Simulation summary

orthorhombic BiCdInMg (Pmmm) / DFT (r2SCAN) / unit cell volume 102.0 Å³ / number of formula units Z 1
rhombohedral GaO6Sc3 (R-3) / DFT (r2SCAN) / unit cell volume (hexagonal axes, Z = 6) 681.6 Å³
monoclinic yttrium manganate (YMnO3) (P2_1/m) / r2SCAN+U+rVV10 / unit cell volume (10 atoms) 111.1 Å³
trigonal Al2CaPb2 (P-3m1) / PET-OMat-S (machine-learned potential) / unit cell volume (Z = 1) 142.1 Å³ / volume per atom 28.43 Å³